Simulation summary

DFT-r2SCAN run on CaLa2S2F4 in I4/mmm finished: vibrational free energy (50 K) = 39 meV/atom, vibrational free energy (100 K) = 37 meV/atom, vibrational free energy (200 K) = 23 meV/atom, vibrational free energy (298 K) = 0.0 meV/atom, vibrational free energy (600 K) = -115 meV/atom, vibrational free energy (1000 K) = -326 meV/atom